First-principles data

Task: estimate the HSE06+D3 result for monoclinic Ti3Br5Cl [Cm, #8].
Answer: unit cell volume (Z = 2) 398.2 Å³

Task: estimate the SevenNet-l3i5 (machine-learned potential) result for Sr2HfTiO6 [P4/mmm].
Answer: unit-cell volume 132.9 Å³ and number of atoms in the cell 10

Q: What does PET-MAD-S 1.6 (machine-learned potential) give for hexagonal Ta4SnC2P [P-6m2, #187]?
A: The cell volume (Z = 1) is 117.5 Å³.

Task: estimate the r²SCAN result for MgZr2Rh [P4mm].
Answer: volume of the conventional unit cell 78.58 Å³ and number of atoms in the cell 4